First-principles data

r2SCAN run on Ti₃Hf₂N₄ (space group P3̄m1, #164) finished: cell volume V = 103.1 Å³, number of atoms in the cell = 9, volume per atom = 11.46 Å³
r2SCAN+rVV10 run on Y₄PI₅ (space group C2/m, #12) finished: cell volume V = 643.6 Å³, number of formula units Z = 2, volume per atom = 32.18 Å³
r2SCAN run on ReScMgN₄ (space group Cmcm, #63) finished: cell volume V (28 atoms) = 357.0 Å³
HSE06+D3(BJ) run on NiTe2 (space group R-3m) finished: cell volume V (hexagonal axes, Z = 3) = 213.9 Å³, volume per atom = 23.76 Å³
PBEsol run on SnMnNa₂Se₄ (space group I4̄, #82) finished: cell volume V (16 atoms) = 450.0 Å³
PBEsol run on PtFe2Pd (space group P4/mmm) finished: cell volume V = 53.14 Å³, number of atoms in the cell = 4, volume per atom = 13.29 Å³
HSE06 run on PtTi (space group P2₁/m, #11) finished: cell volume V (Z = 2) = 61.31 Å³
OFR2 run on W3Ta (space group Pm-3n) finished: cell volume V = 132.1 Å³, number of formula units Z = 2
HSEsol run on SnZn₁₄Cd₆Mg₁₄Se₃₅ (space group Cm, #8) finished: cell volume V = 3492 Å³, number of formula units Z = 2
r2SCAN run on Nb₄C₃ (space group R3̄m, #166) finished: cell volume V (hexagonal axes) = 262.3 Å³, number of formula units Z = 3, volume per atom = 12.49 Å³
LDA run on Ti4RuAu (space group P4/mmm) finished: cell volume V = 91.42 Å³, number of formula units Z = 1, volume per atom = 15.24 Å³
r2SCAN+rVV10 run on Hg₂TlRbBr₆ (space group P2₁/m, #11) finished: cell volume V (Z = 2) = 648.8 Å³